compound & space group & system & method & remark & result \\
\hline
InGa5Sb6 & R3 & -2% biaxial strain in the (0001) plane & GW (G0W0 from r²SCAN) & - & computed lowest direct band-gap energy E$_{dir}$ 0.716 eV \\
tetragonal Fr$_3$KPo$_2$ & #115 & - & r²SCAN shifted to the HSE06 gap + spin-orbit coupling & - & computed onset–gap separation (E$_{onset}$ − E$_{gap}$) 0.38 eV; optical absorption edge at 10 μm⁻¹ (direct transitions only) 2.65 eV; optical absorption coefficient for vertical transitions at a wavelength of 589 nm 5.7 per μm; ideal solar cell efficiency η (thickness L = 0.5 μm, direct absorption) 21.7 % \\
HfMoCN & Pmn21 & - & PBEsol+DMFT & - & largest lasting magnetic moment of any d shell in the paramagnetic regime 0.235 Bohr magnetons; max. d-shell μ$_{inst}$ 1.754 Bohr magnetons; quasiparticle mass renormalization 1.185 \\
Pb2(BO3)F & P63/m & at 300 K & DFT (r2SCAN) & - & a-axis lattice thermal conductivity of a single 100 nm grain 0.83 W/(m·K); lattice thermal conductivity along the b axis within a single 100 nm grain 0.83 W/(m·K); intragrain lattice thermal conductivity along c for a grain size of 100 nm 0.53 W/(m·K) \\
monoclinic Yb$_2$Co$_3$O$_8$ (ytterbium cobalt oxide) & #5 & - & r²SCAN+U shifted to the HSE06 gap & - & computed onset–gap separation (E$_{onset}$ − E$_{gap}$) 0.04 eV; optical absorption edge at 10 μm⁻¹ (direct transitions only) 2.67 eV; optical absorption coefficient for vertical transitions at a wavelength of 589 nm 0.00 per μm; ideal solar cell efficiency η (thickness L = 0.5 μm, direct absorption) 11.8 % \\
Sr3Cu2Zn4 & C2/m & - & DFT (r2SCAN) & - & imaginary part of the interband dielectric function at 3 eV 5.6; imaginary part of the interband dielectric function at 5 eV 2.9 \\
tetragonal Ni-Pt-Ga compound Ni$_{12}$PtGa$_3$ & #123 & - & DFT (r2SCAN) & - & spontaneous magnetization 0.37 T; spin polarisation P(E$_F$) -61 % \\
Co3Pd & P63/mmc & spins ferromagnetic & PBEsol+SOC & - & magnetic moment per atom 1.4 μ_B/atom \\
hexagonal RbLiCrO$_4$ (rubidium lithium chromium oxide) & #173 & - & DFT (r2SCAN) & - & maximum longitudinal piezoelectric modulus e 0.23 C m⁻²; largest longitudinal piezoelectric charge coefficient 6.3 pC/N; maximum shear piezoelectric response d$_{shear}$ 9.2 pC/N; magnitude of the hydrostatic piezoelectric coefficient d$_h$ 2.6 pC/N; maximum longitudinal piezoelectric voltage coefficient g$_{33}$* 117 mV m/N; largest electromechanical coupling k_t² 1.5 % \\
monoclinic Li$_3$CuNi$_2$O$_6$ (lithium copper nickel oxide) & #12 & - & hybrid DFT (HSE06) & - & computed band gap 2.1 eV \\
orthorhombic TiSe$_5$ (titanium selenide) & #42 & (0 1 1) surface plane & r²SCAN+D4 & - & E$_{surf}$ 0.2 J/m^2 \\
orthorhombic Sr$_2$CuGe$_3$ (strontium copper germanide) & #69 & - & DFT (r2SCAN) & - & resistivity ρ$_a$ at T = 300 K 45 μΩ·cm; 300 K resistivity in the b direction 100 μΩ·cm; c-axis resistivity at 300 K 45 μΩ·cm \\
triclinic Sc$_{15}$In$_{16}$ZrS$_{48}$ (scandium indium zirconium sulfide) & #1 & - & r²SCAN+rVV10 & - & shear modulus G 19 GPa; modulus of elasticity 50 GPa \\
tetragonal In$_2$SnO$_5$ (indium tin oxide) & #141 & (0 0 1) surface plane & DFT (r2SCAN) & perhaps lowered by a distortion & E$_{surf}$ 1.0 J/m^2 \\
tetragonal MgY$_2$SiN$_4$ & #121 & - & DFT-PBEsol & - & single-crystal elastic constant C13 116.2 GPa; single-crystal elastic constant C33 117.2 GPa; single-crystal elastic constant C44 44.50 GPa; Poisson's ratio (Voigt–Reuss–Hill average) 0.383; longitudinal wave speed c$_L$ in a polycrystal 6.247 km/s; transverse wave speed c$_T$ in a polycrystalline solid 2.721 km/s \\
Y2CrAgC & P4/mmm & - & r²SCAN + spin-orbit coupling & - & Cr orbital magnetic moment (spin quantization axis along a) -0.024 Bohr magnetons \\